YAgW2O8(010) [C2/m], Y-terminated, with 2 O and W beneath
functional: r2SCAN
surface formation energy: 0.95 J/m2

rutile-type PdF2 [P42/mnm], (100) surface, ending in F over Pd, from the bulk band edges
functional: r2SCAN
surface electron affinity χ: 5.73 eV

FrLiCdS2 [I-4m2]
functional: r2SCAN+rVV10
E_form: -1.25 eV/atom

FeIr2Al4 [R-3m]
functional: r2SCAN
average Bader charge of Fe: 0.01 e
average Bader charge of Ir: -4.07 e
average Bader charge of Al: 2.03 e

Au4Al2Sn [R-3m]
functional: r2SCAN
product of resistivity and electron mean free path along the least favourable axis: 26.4 ×10⁻¹⁶ Ω m²

ScGa2Sn [P4/mmm]
functional: r2SCAN
dNN(Ga–Sn): 3.00 Å
dNN(Sc–Ga): 3.00 Å

InGaZnO4 (indium gallium zinc oxide) [P2/m], pair made of a vacancy on the gallium sublattice and magnesium substituting for zinc (V(Ga)–Mg(Zn)), ordered mixed crystal
functional: HSE06
remark: v_Ga can rearrange into a lower defect
association energy (positive means attraction) for Fermi energy at the conduction band edge: 0.01 eV

Hf3Tc2In [P4/mmm]
functional: r2SCAN
Hf 5d orbital occupancy per atom: 3.0
DOS-weighted average of E − EF over occupied Hf 5d states: -2.26 eV
Tc 4d orbital occupancy per atom: 6.2
DOS-weighted average of E − EF over occupied Tc 4d states: -2.00 eV
In 5s orbital occupancy per atom: 1.1
DOS-weighted average of E − EF over occupied In 5s states: -6.39 eV